Simulation summary

the study of a defect (r2SCAN, against HSE06's band edges) gives Fe substituting for In in ordered In₀.₇₅Ga₀.₂₅P (space group P-43m, no. 215) a defect's formation energy in mid-gap, under the growth that favours it of 1.54 eV. the study of a defect (r2SCAN, against HSE06's band edges) predicts that Fe at an interstitial site in X2-Sc₂SiO₅ (space group C2/c, no. 15) has a defect's formation energy in mid-gap, under the growth that favours it of 2.10 eV and an interstitial's formation energy in mid-gap, from its element of 2.10 eV. the study of a defect (r2SCAN, against HSE06's band edges, with one trapped carrier's self-interaction removed) predicts that interstitial Cu in corundum-type Mg4Ta2O9 (space group P-3c1) has a defect's formation energy in mid-gap, under the growth that favours it of 2.42 eV and an interstitial's formation energy in mid-gap, from its element of 2.42 eV. the study of a defect (r2SCAN, against HSE06's band edges, with one trapped carrier's self-interaction removed) gives Mg substituting for Bi in Bi₂Ge₃O₉ (space group P6₃/m, no. 176) a defect's formation energy in mid-gap, under the growth that favours it of 1.36 eV and a defect's formation energy in mid-gap on its cheapest site, under the growth that favours it of 1.36 eV.